formula, space group, case, method, remark, result
SrSiO3, P-1, "P on Si's site, site 2i at 0.27 0.77 0.98", r2SCAN with HSE06 band edges, -, number of unpaired spins in charge state +1 0.00; number of unpaired spins in charge state 0 1; number of unpaired spins in charge state -1 0.00
Ba2CaCu2HgO6, P4/mmm, -, DFT-r2SCAN, -, net magnetic moment μ 0.00 μB/atom
Sr₂Ge(001) [Pnma] on top of GeO₂(101̄0) [P3₁21], -, -, r2SCAN+rVV10, -, shortest interfacial contact distance 2.35 Å
orthorhombic Fe₃Rh₂Pd₃ intermetallic, Pmmm, -, DFT-r2SCAN, -, incompressibility 191 GPa
trigonal aluminum uranium titanium oxide AlUTiO₆, P3̄1c, -, r2SCAN+U, -, distance between the nearest aluminum and oxygen atoms 1.90 Å; distance between the nearest titanium and oxygen atoms 1.96 Å; distance between the nearest uranium and oxygen atoms 2.18 Å
trigonal calcium iron copper arsenide CaFeCuAs₂, P3m1, -, "r2SCAN, by a search for non-collinear orders", -, total magnetic moment allowing for noncollinear order 0.00 μB per formula unit
orthorhombic BiO(NO₃), Aem2, -, DFT-r2SCAN, -, powder SHG coefficient 1.92 pm/V; maximum SHG coefficient d for parallel pump and harmonic polarizations 2.78 pm/V; Miller's rule coefficient Δ 0.068 pm/V
tetragonal HgZnGeS₄, I4̄, -, DFT-r2SCAN, -, heat of formation -0.51 eV per atom
rhombohedral ZnGaAsS, R3m, temperature: 700, Boltzmann equation in r2SCAN+rVV10, -, "mean κ_lat at T = 700 K obtained by solving the phonon Boltzmann equation with r2SCAN force constants 8.16 W/m·K; minimum over directions of the lattice thermal conductivity κl at 700 K from r2SCAN Boltzmann transport 7.90 W/m·K; ratio of maximum to minimum directional lattice thermal conductivity at 700 K from the Boltzmann transport equation with the r2SCAN functional 1.05; average relative linewidth ⟨Γ/ω⟩ at 700 K from the r2SCAN phonon Boltzmann equation 3.90 %; relative coherence contribution to the lattice thermal conductivity at 700 K (BTE, r2SCAN) 2.00 %"
Heusler Pd2HfAl, Fm-3m, -, optB86b-vdW, -, heat of formation -0.82 eV per atom
FeNi6Pt12, R-3, -, DFT-r2SCAN, -, magnetic moment on the iron atom 3.43 μ_B; magnetic moment on the nickel atom 1.01 μ_B
NiTi, P21/m, +3.6% shear strain between [100] and [010], MEAM (force field), doubtful: it relaxed to a cell whose proportions differ from the given one's by over 8%, lowest zone-center optical phonon frequency (negative if imaginary) 196.8 cm⁻¹
tetragonal TiOF, P4/mmm, -, r2SCAN+rVV10, -, average volume per atom 10.6 Å³ per atom
rhombohedral HgGa₄As₄S, R3m, -, DFT-r2SCAN, -, Pugh's ratio B/G 1.72; longitudinal wave speed cL 4.61 km/s; shear wave velocity 2.64 km/s; average acoustic velocity 2.93 km/s; θD 305 K; glass limit of κ_lat 0.67 W/m·K
orthorhombic magnesium iron indium oxide MgFeInO₄, Imma, -, r2SCAN + spin-orbit coupling, -, magnetic anisotropy constant K 0.076 MJ/m³; magneto-crystalline anisotropy energy E_MCA 0.039 meV per magnetic atom
tetragonal lead zirconium oxide PbZr₃O₈, I4̄2m, -, DFT-r2SCAN, -, largest component of the Pockels tensor 3.70 pm/V; maximum electro-optic figure of merit n³r 46.4 pm/V; largest n³r divided by the dielectric constant along the field 1.12 pm/V